RbLaZnS3 in Cmcm | r²SCAN+rVV10 shifted to the HSE06 gap | long-wavelength index of refraction: 2.15 | ε<sub>∞</sub>: 4.60 | n(589 nm): 2.24 | optical anisotropy Δn in the long-wavelength limit: 0.118 | optical anisotropy Δn (589 nm): 0.138 | Abbe's number: 17
Fe₄Cu₃PrO₁₂ in Im3̄ | r²SCAN+U shifted to the HSE06 gap (remark: 4f levels left out) | long-wavelength index of refraction: 2.78 | ε<sub>∞</sub>: 7.74 | n(589 nm): 3.74 | energy at which direct absorption first reaches 1 per micrometre: 2.13 eV | calculated energy difference ΔE (absorption onset minus band gap): 0.00 eV | energy at which direct absorption first reaches 10 per micrometre: 2.26 eV
LiBiMnCl<sub>6</sub> in P-31c | r²SCAN+U+rVV10 shifted to the HSE06 gap | long-wavelength index of refraction: 1.97 | ε<sub>∞</sub>: 3.87 | n(589 nm): 2.02 | optical anisotropy Δn in the long-wavelength limit: 0.053 | optical anisotropy Δn (589 nm): 0.058 | Abbe's number: 24
AgAsS<sub>2</sub> in C2/c | r²SCAN shifted to the HSE06 gap | long-wavelength index of refraction: 3.36 | ε<sub>∞</sub>: 11.3 | n(589 nm): 4.26 | optical anisotropy Δn in the long-wavelength limit: 1.157 | optical anisotropy Δn (589 nm): 2.518 | energy at which direct absorption first reaches 1 per micrometre: 1.50 eV [expt.: AgAsS2 (smithite, C2/c): refractive index 3.27 (at 589 nm, uncertainty 0.09, strongly birefringent); AgAsS2 (trechmannite, R-3): size of the birefringence 0.05 (at 589 nm)]
C<sub>13</sub>H<sub>19</sub>ClO<sub>3</sub> in P-1 | r²SCAN+rVV10 shifted to the HSE06 gap | long-wavelength index of refraction: 1.64 | ε<sub>∞</sub>: 2.70 | n(589 nm): 1.66 | optical anisotropy Δn in the long-wavelength limit: 0.048 | optical anisotropy Δn (589 nm): 0.050 | Abbe's number: 62
Sr<sub>4</sub>MgV<sub>3</sub>O<sub>12</sub> in I4/mmm | r²SCAN+U shifted to the HSE06 gap | long-wavelength index of refraction: 2.40 | ε<sub>∞</sub>: 5.74 | n(589 nm): 2.66 | optical anisotropy Δn in the long-wavelength limit: 0.038 | optical anisotropy Δn (589 nm): 0.176 | energy at which direct absorption first reaches 1 per micrometre: 2.41 eV
C<sub>13</sub>H<sub>8</sub>Cl<sub>2</sub>O in C2/c | r²SCAN+rVV10 shifted to the HSE06 gap | long-wavelength index of refraction: 1.86 | ε<sub>∞</sub>: 3.47 | n(589 nm): 1.93 | optical anisotropy Δn in the long-wavelength limit: 0.459 | optical anisotropy Δn (589 nm): 0.538 | Abbe's number: 16
CuAlBr<sub>3</sub>Cl in P1 | r²SCAN+rVV10 shifted to the HSE06 gap | long-wavelength index of refraction: 1.83 | ε<sub>∞</sub>: 3.33 | n(589 nm): 1.86 | optical anisotropy Δn in the long-wavelength limit: 0.028 | optical anisotropy Δn (589 nm): 0.031 | Abbe's number: 36
Fe(NH<sub>3</sub>)<sub>2</sub>PO<sub>4</sub> in Pnma | r²SCAN+U shifted to the HSE06 gap | long-wavelength index of refraction: 1.70 | ε<sub>∞</sub>: 2.89 | n(589 nm): 1.74 | optical anisotropy Δn in the long-wavelength limit: 0.044 | optical anisotropy Δn (589 nm): 0.059 | Abbe's number: 25
HgNpS2 in P-3m1 | r²SCAN+rVV10 shifted to the HSE06 gap | long-wavelength index of refraction: 2.90 | ε<sub>∞</sub>: 8.40 | n(589 nm): 2.94 | optical anisotropy Δn in the long-wavelength limit: 0.256 | optical anisotropy Δn (589 nm): 1.182 | energy at which direct absorption first reaches 1 per micrometre: 1.31 eV
MgMn<sub>3</sub>Te<sub>4</sub> in P-4m2 | r²SCAN+rVV10 shifted to the HSE06 gap | long-wavelength index of refraction: 2.43 | ε<sub>∞</sub>: 5.92 | n(589 nm): 2.62 | optical anisotropy Δn in the long-wavelength limit: 0.025 | optical anisotropy Δn (589 nm): 0.038 | Abbe's number: 9.5
K<sub>2</sub>NbI<sub>4</sub>Br<sub>2</sub> in C2/m | r²SCAN+rVV10 shifted to the HSE06 gap | long-wavelength index of refraction: 2.17 | ε<sub>∞</sub>: 4.69 | n(589 nm): 2.41 | optical anisotropy Δn in the long-wavelength limit: 0.082 | optical anisotropy Δn (589 nm): 0.266 | energy at which direct absorption first reaches 1 per micrometre: 1.54 eV
CeHf<sub>2</sub>MoO<sub>8</sub> in Cmmm | r²SCAN+U shifted to the HSE06 gap | long-wavelength index of refraction: 2.30 | ε<sub>∞</sub>: 5.29 | n(589 nm): 3.43 | optical anisotropy Δn in the long-wavelength limit: 0.238 | optical anisotropy Δn (589 nm): 2.546 | energy at which direct absorption first reaches 1 per micrometre: 1.96 eV
C<sub>6</sub>H<sub>5</sub>AsN<sub>2</sub>S<sub>2</sub> in P-1 | r²SCAN+rVV10 shifted to the HSE06 gap | long-wavelength index of refraction: 2.06 | ε<sub>∞</sub>: 4.22 | n(589 nm): 2.26 | optical anisotropy Δn in the long-wavelength limit: 0.274 | optical anisotropy Δn (589 nm): 0.523 | energy at which direct absorption first reaches 1 per micrometre: 2.28 eV
Ba3O2At2 in C2/m | r²SCAN+rVV10 shifted to the HSE06 gap | long-wavelength index of refraction: 2.00 | ε<sub>∞</sub>: 3.98 | n(589 nm): 2.06 | optical anisotropy Δn in the long-wavelength limit: 0.091 | optical anisotropy Δn (589 nm): 0.106 | Abbe's number: 22
SrAg<sub>2</sub>MgF<sub>6</sub> in P2<sub>1</sub>/c | r²SCAN shifted to the HSE06 gap | long-wavelength index of refraction: 1.56 | ε<sub>∞</sub>: 2.44 | n(589 nm): 1.57 | optical anisotropy Δn in the long-wavelength limit: 0.006 | optical anisotropy Δn (589 nm): 0.006 | Abbe's number: 62